DFT results

When VCrMnGe (F-43m) is calculated with PBEsol+DMFT, the γ$_{el}$ is 18.856 mJ/(mol K²).

We ran PBEsol+DMFT on TiVCo2Sb2 (P-4m2) and found that its γ$_{el}$ is 45.714 mJ/(mol K²).

When La2CoSi (R3m) is calculated with PBEsol+DMFT, the γ$_{el}$ is 12.244 mJ/(mol K²).

When trigonal Tl$_2$TaTi$_3$C$_2$ (P3m1) (under an applied pressure of 4.5 GPa) is calculated with PBEsol+DMFT, the γ$_{el}$ is 7.312 mJ/(mol K²).

We ran PBEsol+DMFT on VH (Cccm) and found that its γ$_{el}$ is 1.904 mJ/(mol K²).

When tetragonal Ti$_4$C$_5$ (I4/m) is calculated with PBEsol+DMFT, the γ$_{el}$ is 7.983 mJ/(mol K²).

We ran PBEsol+DMFT on orthorhombic Rh$_4$CoCaP$_2$ (Immm) and found that its γ$_{el}$ is 15.096 mJ/(mol K²).

We ran PBEsol+DMFT on cubic Sn$_2$Ti$_6$O (Fm-3m) and found that its γ$_{el}$ is 48.645 mJ/(mol K²).